hexagonal WC(112̄0) on top of tetragonal SnO₂(101), coincidence cell 2 was studied in r2SCAN+rVV10 (remark: this method failed a lab check: work of separation), where its work of separation equals 3.33 J/m². I41/amd NbBO4(100) on Pmc21 AlInN2(010) [wurtzite (10-10)] was studied in r2SCAN+rVV10, where its work of separation equals 1.04 J/m², its shortest distance across equals 1.91 Å and its interface dipole equals 1.09 eV. Within r2SCAN+rVV10, the MnP-structured PtSi(210)/Al(111) interface (remark: this method failed its lab check) is found to have a work of separation of 2.41 J/m², a work of adhesion (at most twice the metal's surface energy) of 2.06 J/m² and a contact angle of 0 degrees. Within r2SCAN+rVV10, the rock salt-structured TiC(001)/Al₃Sc(111) interface is found to have a work of separation of 2.32 J/m², a work of adhesion (at most twice the metal's surface energy) of 2.32 J/m², a contact angle of 57.0 degrees and a spacing of 1.82 Å. R-3c Ni3C(10-14) on P-4m2 AlGaAs2(112) [zincblende (110)] was studied in r2SCAN+rVV10 (remark: this method failed a lab check: work of separation), where its work of separation equals 2.80 J/m². cubic Sc₃InN(111) on top of rhombohedral Ge₄As₂Te₇(0001) was studied in r2SCAN+rVV10 (remark: this method failed a lab check: work of separation), where its work of separation equals 1.36 J/m². Within r2SCAN+rVV10, the CrB-structured YSi(010)/Mg(0001) interface is found to have a work of separation of 1.36 J/m², a work of adhesion (at most twice the metal's surface energy) of 1.33 J/m², a contact angle of 0 degrees and a spacing of 2.72 Å. Within r2SCAN+rVV10, cubic Ca₃SnO(110) on top of monoclinic As₂S₃(010) is found to have a work of separation of 1.28 J/m² and a shortest distance across of 2.49 Å. cubic BeS(110) on top of trigonal SiO₂(011̄1) was studied in r2SCAN+rVV10, where its work of separation equals 0.60 J/m², its shortest distance across equals 1.50 Å and its interface dipole equals -0.39 eV. I4/mmm Rb2HgO2(001) on P-43n Ag3PO4(100) was studied in r2SCAN+rVV10, where its work of separation equals 0.585 J/m², its shortest distance across equals 2.17 Å and its interface dipole equals -2.43 eV. tetragonal MgF₂(100) on top of orthorhombic InS(010) was studied in r2SCAN+rVV10, where its work of separation equals 0.72 J/m², its shortest distance across equals 2.25 Å and its interface dipole equals -0.19 eV. tetragonal CaZnF₄(101) on top of trigonal BaMg₂Bi₂(101̄1) was studied in r2SCAN+rVV10, where its work of separation equals 1.09 J/m², its shortest distance across equals 1.94 Å and its interface dipole equals 0.295 eV. CuAu(101) on Pd2Si(0001) (Fe2P structure) was studied in r2SCAN+rVV10, where its work of separation equals 2.54 J/m², its work of adhesion (at most twice the metal's surface energy) equals 2.54 J/m², its contact angle equals 37 degrees and its spacing equals 1.91 Å. Within r2SCAN+rVV10, Fm-3m NiSi2(110) on R-3m LiRhO2(0001) (remark: this method failed a lab check: work of separation) is found to have a work of separation of 0.576 J/m². hexagonal Tb(101̄1) on top of rhombohedral SrZrN₂(101̄4) was studied in r2SCAN+rVV10 (remark: this method failed a lab check: work of separation), where its work of separation equals 1.82 J/m². Within r2SCAN+rVV10, P42/mmc PtS(101) on Pm-3m BaSnO3(110) is found to have a work of separation of 1.02 J/m², a shortest distance across of 1.58 Å and an interface dipole of 0.289 eV. Within r2SCAN+rVV10, orthorhombic Li₂PdO₂(001) on top of rhombohedral CdCl₂(0001) is found to have a work of separation of 0.251 J/m², a shortest distance across of 2.75 Å and an interface dipole of -0.0511 eV. Within r2SCAN+rVV10, cubic TbTe(100) on top of hexagonal CdSe(101̄0) (remark: this method failed a lab check: work of separation) is found to have a work of separation of 0.58 J/m². trigonal MgAl₂C₂(0001) on top of cubic PoO₂(111) was studied in r2SCAN+rVV10, where its work of separation equals 1.23 J/m² and its shortest distance across equals 1.88 Å. Within r2SCAN+rVV10, tetragonal K₂PdCl₄(111) on top of tetragonal BiOBr(001) is found to have a work of separation of 0.17 J/m², a shortest distance across of 3.27 Å and an interface dipole of 0.02 eV. Within r2SCAN+rVV10, Fm-3m CeO2(110) on F-43m AlP(110) is found to have a work of separation of 2.03 J/m², a shortest distance across of 1.78 Å and an interface dipole of -2.55 eV. Within r2SCAN+rVV10, cubic NaF(100) on top of tetragonal HgCdTe₂(001) [zincblende (100)] is found to have a work of separation of 0.245 J/m², a shortest distance across of 2.74 Å and an interface dipole of -0.397 eV. Within r2SCAN+rVV10, C2/m Zn2V2O7(110) on P-1 HfZrO4(110) [baddeleyite (110)] is found to have a work of separation of 1.56 J/m², a shortest distance across of 1.90 Å and an interface dipole of 1.00 eV. Within r2SCAN+rVV10, P4/nmm InBi(001) on P-6m2 WC(11-20) is found to have a work of separation of 1.93 J/m², a shortest distance across of 2.31 Å and a contact potential of -0.407 eV. Within r2SCAN+rVV10, tetragonal Mo₂N(001) on top of cubic TiCoSb(100) (remark: this method failed a lab check: work of separation) is found to have a work of separation of 2.89 J/m². Within r2SCAN+rVV10, monoclinic La₂SiO₅(100) on top of tetragonal Ca₂ZnN₂(001) is found to have a work of separation of 1.26 J/m², a shortest distance across of 2.47 Å and an interface dipole of 0.30 eV. cubic CaF₂(111) on top of hexagonal ZnO(0001)B, coincidence cell 2 was studied in r2SCAN+rVV10, where its work of separation equals 0.952 J/m² and its shortest distance across equals 2.20 Å. Within r2SCAN+rVV10, tetragonal In(101) on top of monoclinic MoTe₂(001), coincidence cell 2 is found to have a work of separation of 0.511 J/m², a shortest distance across of 3.16 Å and a contact potential of -0.731 eV. trigonal CaMg₂Bi₂(0001) on top of cubic GaAs(111)A, coincidence cell 2 was studied in r2SCAN+rVV10, where its work of separation equals 0.975 J/m², its shortest distance across equals 2.70 Å and its interface dipole equals -0.876 eV. Within r2SCAN+rVV10, cubic Al(100) on top of cubic NaI(110), coincidence cell 4 (remark: this method failed a lab check: work of separation) is found to have a work of separation of 0.291 J/m². Within r2SCAN+rVV10, trigonal Ta₂C(011̄1) on top of tetragonal AlInAs₂(100) [zincblende (110)] (remark: this method failed a lab check: work of separation) is found to have a work of separation of 1.79 J/m². Within r2SCAN+rVV10, cubic SrTl(111) on top of rhombohedral Sb₂TeSe₂(0001) (remark: this method failed a lab check: work of separation) is found to have a work of separation of 1.08 J/m².